First-principles data

| formula | space group | case | method | remark | result |
|---|---|---|---|---|---|
| NaAgO | I4/mmm, no. 139 | - | HSE06 | - | calculated bandgap energy 2.4 eV |
| ZrTiTe3 | P21/m, no. 11 | - | r2SCAN+rVV10 | - | C11 80.2 GPa; C12 24.1 GPa; C13 37.6 GPa; C22 90.9 GPa; C23 32.5 GPa; C33 86.6 GPa |
| Te (10-11) | R-3, no. 148 | terminated by Te over Te, Te, Te and Te | r2SCAN+rVV10 | - | surface energy 0.2 J/m^2 |
| CsRb3Pb4Br12 | Pm | - | MACE-MPA-0 (machine-learned potential) | - | shear sound speed (polycrystalline) 0.987 km s⁻¹; Debye temperature ΘD from the average sound velocity 97.05 K |
| SrSnSe2 | Cm, no. 8 | holes | HSE06 + SOC | - | peak relaxation-time-normalized power factor at 300 K 9.9 ×10¹⁰ W/(m K² s); peak relaxation-time-normalized power factor at 600 K 30 ×10¹⁰ W/(m K² s); peak relaxation-time-normalized power factor at 900 K 52 ×10¹⁰ W/(m K² s) |
| Al2SiS | I-42d, no. 122 | - | r²SCAN | - | electron effective mass m* 0.41 m_e |
| Co2N | Pbcn, no. 60 | - | r²SCAN | - | average Bader volume per Co atom 9.7 Å³; average Bader volume per N atom 8.0 Å³ |
| Sc4IrZnGa2 (10-11) | R-3m, no. 166 | terminated by Sc over Ga, Sc and Ir | r²SCAN | - | work function φ 3.3 eV |
| ScHfSi2 | Amm2, no. 38 | - | r²SCAN | - | C_abs/V of a small sphere in water (400–700 nm) 13 μm²/μm³; C_abs/V of a small sphere in water (700–1350 nm) 6.1 μm²/μm³ |
| K3Hg3(SO3)2Br5 | Pnma, no. 62 | - | r²SCAN | - | number of electrons in occupied 4p states per Br atom 5.6; centroid of the occupied Br 4p PDOS (E_VBM = 0) -1.94 eV; number of electrons in occupied 2p states per O atom 4.9; centroid of the occupied O 2p PDOS (E_VBM = 0) -3.37 eV |
| MgCrO4 | Cmcm, no. 63 | temp. 600 K | r²SCAN | - | a-axis lattice thermal conductivity of a single 100 nm grain 5.3 W/m·K; intragrain lattice thermal conductivity along b for a grain size of 100 nm 3.3 W/m·K; lattice thermal conductivity along the c axis within a single 100 nm grain 3.0 W/m·K |
| C4H5N2O3P | P21/c, no. 14 | - | r2SCAN+rVV10 | - | shortest H–O distance 1.02 Å; shortest C–H distance 1.08 Å; shortest C–N distance 1.33 Å; shortest P–O distance 1.49 Å |
| tetradymite-type Sb2Te2Se | - | - | r2SCAN + SOC | The undoped crystal's own electrons and holes change the coefficient by 10 μV/K or more up to 10¹⁸ per cm³ at 300 K, up to 10¹⁹ at 600 K and up to 10²⁰ at 900 K, and the second set's often at heavier doping and lower temperature too. Those values hang on the gap, and on giving electrons and holes the same relaxation time. r2SCAN usually makes a gap too narrow. HSE06 gives these bands a gap of 0.03 eV | undoped thermopower S at 900 K with relaxation time inversely proportional to the DOS -27 μV/K |
| Li3Nb4VO12 | P1, no. 1 | - | r2SCAN+U | - | shortest Nb–O distance 1.87 Å; shortest Li–O distance 2.01 Å; shortest V–O distance 2.10 Å |
| LaTa3O9 | P21/m | holes | HSE06 + SOC | - | S (900 K, doping 1e+18 cm⁻³) 858 μV/K; S (900 K, doping 1e+19 cm⁻³) 660 μV/K; S (900 K, doping 1e+20 cm⁻³) 462 μV/K; S (900 K, doping 1e+21 cm⁻³) 265 μV/K |
| anatase TiO2 | - | migration of the H interstitial, q = +1 | RPA+ on r2SCAN's orbitals | this method missed its lab check | activation energy for migration in the (0 0 1) plane 0.54 eV |
| SrAu2GaSn | I-4m2 | - | r²SCAN | - | bare Drude plasma energy 5.88 eV; minimum Drude plasma frequency over polarization directions 4.70 eV; position of the lowest plasmon resonance 12.33 eV; plasmonic quality factor −ε1/ε2 at 633 nm 1.1; solar absorptance of an opaque sample 32 %; fraction of daylight transmitted by a 10-nm-thick film 37 % |
| C5H4CdN10 | P-1, no. 2 | - | r2SCAN+rVV10 | - | C24 -3.1 GPa; C25 1.5 GPa; C26 -2.9 GPa; C34 -0.7 GPa; C35 2.5 GPa; C36 -1.3 GPa |
| CsCl-type ZrCo | - | - | r²SCAN | - | average linear thermal expansion coefficient at 300 K 7.5 ×10⁻⁶ K⁻¹; mean αL (300–1000 K) 7.8 ×10⁻⁶ K⁻¹; mean linear CTE at 300 K (full QHA) 7.7 ×10⁻⁶ K⁻¹; average Gruneisen parameter at 300 K 1.23; isochoric temperature derivative of pressure at 300 K 3.0 MPa/K; relative volume increase due to zero-point motion 0.30 % of volume |
| Sm3CoGaS7 | P63, no. 173 | - | r²SCAN | - | number of electrons in occupied 5d states per Sm atom 1.8; number of electrons in occupied 3d states per Co atom 7.4; centroid of the occupied Co 3d PDOS (E_VBM = 0) -2.44 eV; number of electrons in occupied 4s states per Ga atom 0.9; centroid of the occupied Ga 4s PDOS (E_VBM = 0) -7.96 eV; number of electrons in occupied 4p states per Ga atom 1.7 |
| YAg2Ga2 | I4/mmm, no. 139 | - | r²SCAN | - | average volume per atom 20 Å3/atom |
| AuBiOTe | P4/nmm, no. 129 | - | MACE-MPA-0 (machine-learned potential) | - | VRH shear modulus G 23.34 GPa; Hill Young's modulus EH 62.92 GPa; C11 112.4 GPa; C12 61.27 GPa; C13 51.51 GPa; C33 81.04 GPa |
| I41/amd Sn(101) on Pm-3m LaSn3(111) | - | - | r2SCAN+rVV10 | - | work of separation 1.17 J/m^2; minimum distance across the interface d_min 3.03 Å; contact potential difference Φ(Sn) − Φ(LaSn3) 0.370 eV |
| NbCuGe2 | P4/nmm, no. 129 | - | r²SCAN | - | calculated bandgap energy 0.0 eV |